compound; symmetry; case; method; remark; result
Al3AuZr2; R-3m; -; EAM (force field); -; "elastic constant C44 25.71 GPa; Poisson's ratio (Hill average) 0.392; longitudinal speed of sound in a polycrystal 4.712 km/s; transverse speed of sound in a polycrystal 1.988 km/s; elastic Debye temperature 251.1 K"
rock-salt NbC; Fm-3m; -; PBEsol+SOC; -; density of states within about 0.4 eV of the Fermi level 0.362 states/eV per atom
C14H11O4Rb; C2/c; -; r²SCAN+rVV10; -; mean electron mass 4.00 m_e
Ni2P5O16; P2/c; -; r²SCAN+U; -; states at the Fermi level 0.15 per eV per atom
BeHg2Te3; Cmc21; N_{Te}, 4a (0, 0.37, 0.84); r²SCAN+rVV10 with HSE06 band edges; -; "transition level above valence band (0/-1) 0.02 eV; transition level below conduction band (0/-1) 1.20 eV"
AsSBr; P63mc; -; PET-OMat-S+D3(BJ) (machine-learned potential); -; lowest optical phonon at the zone centre (negative if imaginary) 24.85 cm⁻¹
Ba3Rh2In3; Cmcm; -; r2SCAN; -; "colour CIELAB (L*) 79; colour CIELAB (a*) 0.00; colour CIELAB (b*) 2; colour CIELAB (C*) 2"
AgRhBa2; Amm2; -; r2SCAN; -; "field gradient Vzz (Rh) 3.58 ×10²¹ V/m²; field gradient's asymmetry (Rh) 0.68; field gradient Vzz (Ag) -10.7 ×10²¹ V/m²; field gradient's asymmetry (Ag) 0.95"
SmK2P2S7; C2; -; r²SCAN and r²SCAN+rVV10; signs depend on the cell's orientation; "Pockels coefficient (r43) -0.26 pm/V; Pockels coefficient (r63) 0.12 pm/V"
Mn3Mg2O8; C2/m; -; r²SCAN+U; -; "hole mass (along b) 4.2 m_e; hole mass (at 9° from the normal to the bc plane) 5.6 m_e; hole mass (at 9° from c) 12 m_e"
a-Ge44Te21Se35; -; -; r²SCAN+rVV10; a learned potential made the glass; "mean Born charge (Ge) 2.27 e; mean Born charge (Se) -1.95 e; mean Born charge (Te) -1.51 e"
Fe5Si3; P63/mcm; Nb_{Fe} (8-fold site), sublattice concentration 1/20; MACE-MPA-0 (machine-learned potential); -; substitution energy 1.52 eV
CoFe2(110) surface; I4/mmm; film 4.0 angstroms in thickness; HSE06; doubtful: the cells may be in different spin or electronic states, so their differences needn't come from the stated change; "density of states within about 0.2 eV of the Fermi level 0.422 states/eV per atom; spin polarisation near the Fermi level -54.82 %; largest spin moment on one atom 3.237 μB"
C24H32O5; P1; -; r²SCAN+rVV10 shifted to the HSE06 gap; -; "onset of direct absorption at 1 per μm 4.60 eV; theoretical onset above band gap 0.01 eV; onset of direct absorption at 10 per μm 5.27 eV; direct absorption at 589 nm 0.00 per μm; efficiency of an ideal solar cell 0.5 μm thick by direct absorption 0.0 %"
FeLa2LiO6; R-3; -; BEEF-vdW; not the ground state; largest spin moment on one atom 2.371 μB
NiFe3V2P6O24; P1; -; r²SCAN+U; -; "elastic constant (C24) -18.7 GPa; elastic constant (C25) -3.8 GPa; elastic constant (C26) -20.9 GPa; elastic constant (C34) -14.8 GPa; elastic constant (C35) -22.9 GPa; elastic constant (C36) -9.5 GPa"